## Ba2Au3Si (Pmm2)
DFT (r2SCAN) results
E_f: -0.7 eV atom⁻¹

## C1 Ca1 N2 Nb2 (P6₃/mmc, #194)
DFT (r2SCAN) results
modulus of rigidity: 156 GPa
Young's modulus: 382 GPa

## Cu1 Mg1 P1 (Pnma, #62)
DFT (r2SCAN) results
∂E_g/∂p: -4.4 meV/GPa
computed V(dE_g/dV): 0.44 eV
computed change in the smallest direct energy gap per unit volumetric strain: -0.42 eV
bulk modulus −V(∂P/∂V): 101 GPa

## Fe3 Ir1 Si4 Y4 (P4̄m2, #115)
DFT (r2SCAN) results
ρλ along the worst axis: 47.4 ×10⁻¹⁶ Ω m²
spin polarisation of the current: 29 %